DFT results

Crystal & Space group & System & Theory & Remark & γ$_{el}$ [mJ/(mol K²)] \\
\hline
FeTiP(001) slab & Pnma, #62 & 6.7 Å film & PBEsol+DMFT & - & 28.848 \\
NiPt$_{6}$Os & P4/mmm, #123 & - & PBEsol+DMFT & - & 36.408 \\
AlCuNiIr & F$\bar{4}$3m, #216 & - & PBEsol+DMFT & - & 5.664 \\
FeCo9Zn2 & P4/mmm & - & PBEsol+DMFT & - & 177.7 \\
Ga$_{4}$Al$_{2}$FeY$_{2}$ & I4/mmm, #139 & - & PBEsol+DMFT & - & 34.299 \\
Ti$_{2}$ZrHfAs$_{2}$ & I4mm, #107 & at 2.5 GPa & PBEsol+DMFT & - & 7.962 \\
WTiV$_{2}$S$_{8}$ & Pmm2, #25 & - & PBEsol+DMFT & - & 36.37 \\
Pd$_{3}$Rh$_{2}$ & R$\bar{3}$m, #166 & - & PBEsol+DMFT & - & 22.360 \\
Mo$_{8}$Ti & I4/mmm, #139 & - & PBEsol+DMFT & - & 13.050 \\
CuBr$_{3}$ & C2/m, #12 & - & PBEsol+DMFT & - & 11.504 \\
Cu$_{3}$Pd$_{2}$Y$_{2}$(100) slab & C2/m, #12 & 4.4 Å film & PBEsol+DMFT & - & 7.749 \\
ZnCo$_{2}$Sc$_{3}$ & P4/mmm, #123 & - & PBEsol+DMFT & not the ground state & 13.008 \\